At the r²SCAN+rVV10 level, Ca2SnBi (P4/mmm) shows a cell volume V (Z = 1) of 115.6 Å³.

According to r²SCAN+D4, hexagonal Sb2Te (P-3m1) has a cell volume V (9 atoms) of 279.3 Å³.

At the DFT-r2SCAN level, TiVMo (P3m1) shows a cell volume V of 45.45 Å³, a number of formula units Z of 1 and a volume per atom of 15.15 Å³.

At the DFT-r2SCAN level, BaNi2Ge (Pmmn) shows a cell volume V of 164.0 Å³, a number of atoms in the cell of 8 and a volume per atom of 20.50 Å³.

According to DFT-PBEsol, Mo6SbTe8 (R-3) has a cell volume V (hexagonal axes) of 1079 Å³, a number of formula units Z of 3 and a volume per atom of 23.98 Å³.

According to DFT-r2SCAN, beta-Mg2P2O7 (C2/m) has a cell volume V of 232.6 Å³ and a number of atoms in the cell of 22.

According to PET-OMat-S (machine-learned potential), RuCo2NiGe2 (P3m1) has a cell volume V of 73.92 Å³, a number of atoms in the cell of 6 and a volume per atom of 12.32 Å³.

At the DFT-PBEsol level, rock-salt CaSe (Fm-3m) shows a cell volume V (8 atoms) of 202.8 Å³ and a volume per atom of 25.36 Å³.

At the r²SCAN+U level, Mg3RhW4O16 (P-1) shows a cell volume V (48 atoms) of 529.4 Å³.

According to MACE-MPA-0 (machine-learned potential), SrCaMn2O5 (Pmmm) has a cell volume V of 116.4 Å³ and a number of atoms in the cell of 9.

According to DFT-r2SCAN, Mg2ZrTiO6 (R3) has a cell volume V (hexagonal axes, 30 atoms) of 324.4 Å³.

At the DFT-r2SCAN level, Zr5FeAu2 (Fmmm) shows a cell volume V (64 atoms) of 1288 Å³.